At the DFT (r2SCAN) level, the tetragonal Y5Ir3 (110) surface (space group No. 130) (Y2Ir2-terminated, with 2 Y beneath and, on the other side, terminated by 2 Y, with Ir beneath) shows an average surface energy of the two slab faces of 1.29 J m-2 and a directionally averaged mean tensile surface stress f of 0.6 N/m.
According to r²SCAN shifted to the HSE06 gap, orthorhombic ScPuS3 (space group No. 62) has a refractive index n (λ → ∞) of 2.60, an ε∞ of 6.74, a n(589 nm) of 2.86, a zero-frequency electronic birefringence Δn(0) of 0.038, an optical birefringence at 589 nm of 0.012 and a photon energy hν at the 1 per micron onset of direct absorption of 2.38 eV.
According to rVV10, trigonal InGa3Te3S (space group No. 156) (biaxial ε∥ = -2%, (0001) plane) has a minimum optical phonon frequency ω_min at the Γ point (imaginary modes negative) of 17.20 1/cm.
According to DFT (r2SCAN), tetragonal ordered In0.2Al0.8P (space group No. 82) (remark: without LO-TO splitting) has a highest optical phonon frequency at Γ of 440 1/cm.
At the hybrid DFT (HSE06) level, rhombohedral LaAuS2 (space group No. 166) shows an atomic volume of 31 Å3/atom.
According to r²SCAN with HSE06 band edges, N on the O site in rhombohedral Y6SeO12 (space group No. 148) (at (0.04, 0.18, 0.89), Wyckoff 18f) has a transition level ε(1+/0) measured from the VBM of 1.34 eV, a transition level ε(1+/0) measured down from the CBM of 2.58 eV, a transition level ε(0/1−) measured from the VBM of 2.14 eV and a transition level ε(0/1−) measured down from the CBM of 1.78 eV.
At the the study of doping limits (r²SCAN, against HSE06's band edges) level, cubic Ba2CaMoO6 (space group No. 225) shows an E_CBM − E_pin for n-type doping of -0.86 eV.
According to DFT (PBEsol), tetragonal ScPt2Si2 (space group No. 139) has a minimum optical phonon frequency ω_min at the Γ point (imaginary modes negative) of 30.93 1/cm.
According to DFT (r2SCAN), hexagonal LaRh6Si3Sb (space group No. 187) has a Fermi-level DOS including spin-orbit effects of 0.42 per eV per atom.
According to WC, orthorhombic MnFe8Ni3 (space group No. 47) (pressurized to 10 GPa) has a calculated energy gap of 0.0 eV.
At the r²SCAN+U level, trigonal NiMn(SeO4)2 (space group No. 164) shows a calculated smallest valence-to-conduction band separation at the same k-point of 3.00 eV.
According to DFT (PBEsol), trigonal ScTiGeN (space group No. 164) has an incompressibility of 143 GPa.